compound	symmetry	theory	energy above hull [meV/atom]	cohesive energy [eV/atom]	states at Fermi level [per eV per atom]	unenhanced Sommerfeld coefficient [mJ/(mol K²)]	density [g/cm³]
orthorhombic Y2Ga3	Fdd2	r2SCAN	66	4.05	0.62	7.30	6.01